Na2Zn12Al5 (#166) by r²SCAN → enthalpy of formation 0.0 eV atom⁻¹